First-principles data

| formula | space group | theory | result |
|---|---|---|---|
| Zr2RuZn | P4/mmm | SCAN+rVV10 | cell volume 70.67 Å³; number of formula units Z 1 |
| WRu3 | P-6m2 | r²SCAN+rVV10 | unit cell volume 56.08 Å³; number of formula units Z 1 |
| InTe-II | - | MACE-MPA-0 (machine-learned potential) | cell volume V (Z = 4) 249.6 Å³ |
| TbPtNiSi2 | P4/nmm | PBE | unit cell volume 159.1 Å³; number of formula units Z 2 |